crystal  space group  theory  result
orthorhombic CsCuSiTe2S  C2221, orthorhombic  DFT (PBEsol)  cell volume (Z = 4) 731.8 Å³
trigonal Sn2In2STe4  P-3m1, trigonal  DFT-LDA  unit cell volume (Z = 1) 256.4 Å³
monoclinic ZrGe2F8  C2/m, monoclinic  r²SCAN+rVV10  unit cell volume 331.1 Å³; number of atoms in the cell 22
hexagonal KBaYCl6  P-6, hexagonal  r²SCANh  unit-cell volume 230.8 Å³; number of atoms in the cell 9; volume per atom 25.65 Å³
V4CN  P-3m1  SevenNet-l3i5 (machine-learned potential)  unit-cell volume (Z = 1) 64.39 Å³
AgCoPdCl6  Cm  r²SCAN+U  volume of the conventional unit cell 435.4 Å³; number of formula units Z 2; volume per atom 24.19 Å³
trigonal BaMg2P2  P-3m1, trigonal  SevenNet-0 (machine-learned potential)  cell volume V 128.5 Å³; number of formula units Z 1
tetragonal Nb4CrOsB4  P4/m, tetragonal  PET-OMat-S (machine-learned potential)  unit cell volume (10 atoms) 118.3 Å³; volume per atom 11.83 Å³
tetragonal ordered Sn0.25Si0.75  P-4m2, tetragonal  DFT-LDA  cell volume V 90.97 Å³; number of atoms in the cell 4
CuPt-ordered In2AsSb  -  PET-OMat-S (machine-learned potential)  unit cell volume (hexagonal axes) 397.0 Å³; number of formula units Z 3; volume per atom 33.08 Å³
NaHgSbTe4  I-4  r2SCAN meta-GGA  cell volume (14 atoms) 566.9 Å³; volume per atom 40.50 Å³
AgGaSe2  P-4m2  PET-OMat-S (machine-learned potential)  volume of the conventional unit cell (4 atoms) 103.1 Å³
trigonal CsYCdI6  P312, trigonal  DFT (PBEsol)  conventional cell volume 437.0 Å³; number of formula units Z 1
Cs2TlFeF6  Fm-3m  SevenNet-0 (machine-learned potential)  unit-cell volume (Z = 4) 828.9 Å³; volume per atom 20.72 Å³
tetragonal TaNbW2  P4mm, tetragonal  PET-OMat-S (machine-learned potential)  cell volume V 68.47 Å³; number of formula units Z 1; volume per atom 17.12 Å³
orthorhombic SbAlPAs  Pmn21, orthorhombic  DFT (PBEsol)  volume of the unit cell (Z = 2) 196.2 Å³
tetragonal Ag2MgSnTe4  I-42m, tetragonal  r²SCAN+rVV10  cell volume V 529.0 Å³; number of formula units Z 2
B2 BeCo  -  PET-OMat-S (machine-learned potential)  conventional cell volume (2 atoms) 17.40 Å³; volume per atom 8.701 Å³
monoclinic Pd8AsP2  C2/m, monoclinic  r2SCAN meta-GGA  unit cell volume (Z = 2) 325.2 Å³
tetragonal YPd5Sn  P4/mmm, tetragonal  r²SCAN+rVV10  cell volume V 124.1 Å³; number of formula units Z 1; volume per atom 17.73 Å³
rhombohedral Zr4Tl2C2N  R-3m, rhombohedral  r2SCAN meta-GGA  volume of the unit cell (hexagonal axes) 443.9 Å³; number of atoms in the cell 27
NiAs-type molybdenum mononitride  P63/mmc, hexagonal  r2SCAN meta-GGA  volume of the unit cell (Z = 2) 39.84 Å³
KNaCd2P2  Pmma  rev-vdW-DF2  cell volume 303.8 Å³; number of atoms in the cell 12
trigonal MgZn7S5Se3  P3m1, trigonal  PET-OMat-S+D3(BJ) (machine-learned potential)  conventional cell volume 335.5 Å³; number of formula units Z 1; volume per atom 20.97 Å³